Simulation summary

Q: What does MS-B86bl give for Mn2FePt9 (space group P-3m1)?
A: The net spin moment is 1.10 Bohr magnetons per atom.

Task: estimate the r²SCAN result for Ti2Te2S (space group P21/m).
Answer: net spin moment 0.05 Bohr magnetons per atom